Calculations on the (001) surface of Cs2Li4NaSbTe2 (space group P4/nmm) with HSE06, as a correction to r2SCAN+rVV10 yield a surface HSE06 ionization potential of 1.30 eV and an E_vac − E_CBM (HSE06, most stable face) of -0.44 eV.